Simulation summary

## Sc2Si2N4Se (P-3)
r2SCAN+rVV10 results
cell volume V: 364.2 Å³
number of formula units Z: 3

## NbZn2Tl (P4/mmm)
PET-MAD-S 1.6 (machine-learned potential) results
cell volume V: 68.79 Å³
number of formula units Z: 1

## ErCo4As12 (Im-3)
PBE results
cell volume V (Z = 2): 586.2 Å³

## BiTeCl (Pnma)
r2SCAN+rVV10 results
cell volume V: 363.8 Å³
number of atoms in the cell: 12

## BeTl2GeTe4 (Fmm2)
PBEsol results
cell volume V (Z = 12): 2689 Å³

## YbU2ON2 (I4/mmm)
r2SCAN results
cell volume V (12 atoms): 172.7 Å³

## NaCuTiN2 (P-4m2)
PBEsol results
cell volume V (5 atoms): 68.87 Å³

## ZrWN2 (R-3m)
r2SCAN results
cell volume V (hexagonal axes, Z = 3): 132.1 Å³
volume per atom: 11.01 Å³

## Ba3Ga2Ge2 (Immm)
PBEsol results
cell volume V: 419.3 Å³
number of formula units Z: 2

## Sb2Ga2S5Se (C2)
PBEsol results
cell volume V: 485.9 Å³
number of formula units Z: 2
volume per atom: 24.29 Å³

## CrMo (Fd-3m)
r2SCAN results
cell volume V (16 atoms): 217.1 Å³

## Ti6InGe (P-6m2)
HSE06 results
cell volume V: 134.4 Å³
number of formula units Z: 1
volume per atom: 16.80 Å³

## HfZrGe4Si2O16 (C2/m)
PBEsol results
cell volume V (48 atoms): 469.8 Å³

## K3RhAs (P4/nmm)
PBEsol results
cell volume V (10 atoms): 412.9 Å³

## PdTe5 (P2/m)
HISS+SOC results
cell volume V: 176.4 Å³
number of formula units Z: 1

## Co2Ag2CuRh (C2/m)
PBEsol results
cell volume V: 322.5 Å³
number of formula units Z: 4

## GdAg2InO4 (P-3m1)
r2SCAN results
cell volume V: 128.2 Å³
number of atoms in the cell: 8

## Al3InN4 (P-43m)
PET-OMat-S (machine-learned potential) results
cell volume V: 94.76 Å³
number of atoms in the cell: 8

## pyrochlore scandium pyrogermanate
r2SCAN+rVV10 results
cell volume V: 883.5 Å³
number of atoms in the cell: 88

## Cs3AuCl2 (I4/mmm)
rev-vdW-DF2 results
cell volume V: 533.9 Å³
number of formula units Z: 2
volume per atom: 44.49 Å³

## boron phosphate (C222_1)
r2SCAN0 results
cell volume V (Z = 4): 242.9 Å³
volume per atom: 10.12 Å³

## Rb2SiF2Cl4 (C2/m)
r2SCAN results
cell volume V (18 atoms): 450.4 Å³

## Li3Nd2SmTe6 (C2/m)
r2SCAN+rVV10 results
cell volume V (24 atoms): 717.1 Å³

## TiRu4Al3 (P4/mmm)
r2SCAN results
cell volume V (8 atoms): 108.4 Å³

## Sb2S3 (C2/m)
PBE+D3(BJ) results
cell volume V: 476.7 Å³
number of atoms in the cell: 20

## La2MnFe3As4 (P-4m2)
r2SCAN results
remark: not the ground state
cell volume V: 183.6 Å³
number of atoms in the cell: 10
volume per atom: 18.36 Å³

## TlMnTiTe3 (P2_1/m)
r2SCAN+rVV10 results
cell volume V (Z = 2): 336.6 Å³
volume per atom: 28.05 Å³

## Sr2Mn2OSe2F2 (I4/mmm)
r2SCAN results
cell volume V (Z = 2): 323.5 Å³

## Sr5BaO6 (C2/m)
PBEsol results
cell volume V (24 atoms): 418.7 Å³

## BaMnPb2 (I4/mmm)
PET-OMat-S (machine-learned potential) results
cell volume V (16 atoms): 540.8 Å³

## Co2Pt2Rh3 (R3m)
PBEsol results
cell volume V (hexagonal axes, 21 atoms): 278.6 Å³

## FePdNiPt (P4/mmm)
PBEsol results
cell volume V (8 atoms): 104.4 Å³